crystal	space group	system	method	remark	result
rhombohedral InSe(0001) deposited on RbHoSe₂(0001)	-	-	r2SCAN+rVV10 with HSE06 band edges	4f levels left out	valence-band offset (InSe minus RbHoSe₂) -1.15 eV; conduction-band offset (InSe minus RbHoSe₂) -2.59 eV
Bi₂BaO₆	No. 162	for T = 300 K	r2SCAN	-	phononic part of the thermal conductivity for heat flow along the crystallographic a axis 5.0 W m⁻¹ K⁻¹; lattice thermal conductivity along the b axis 5.0 W m⁻¹ K⁻¹; lattice part of the thermal conductivity along c 2.6 W m⁻¹ K⁻¹
Sr3PbGa2Ta2O12	R-3	(0001) surface	r2SCAN	-	surface energy 1.39 J/m^2
chalcopyrite copper iron selenide	-	-	HSE06	-	computed energy gap 1.40 eV
Tm₂Te₅	No. 63	-	r2SCAN+rVV10	-	interband part of Im ε(ω) at a photon energy of 0.5 eV 22; interband part of Im ε(ω) at a photon energy of 0.75 eV 17; interband part of Im ε(ω) at a photon energy of 1 eV 7.1; interband part of Im ε(ω) at a photon energy of 1.25 eV 5.1; interband part of Im ε(ω) at a photon energy of 1.5 eV 4.1; interband part of Im ε(ω) at a photon energy of 2 eV 2.8
Ru₃PuC	No. 221	-	r2SCAN	-	N(E) within ~0.4 eV of E_F 0.640 states/eV per atom; spin polarisation near the Fermi level 38.41 %; maximum site-projected spin moment 4.380 μB
CuAu-I ordered In₀.₅Ga₀.₅As	-	Si replacing Ga	DD-RSH-CAM	-	(+/0) CTL above the VBM 0.80 eV; (+/0) CTL below the CBM 0.00 eV
RhZrSb	No. 216	Rh vacancy, at the defect's most favorable μ limit	r2SCAN with HSE06 band edges	-	formation energy at the VBM for charge state +1 0.39 eV; formation energy at the VBM for charge state 0 1.47 eV; formation energy at the VBM for charge state -1 2.54 eV; formation energy at the VBM for charge state -2 3.75 eV; formation energy at the VBM for charge state -3 4.99 eV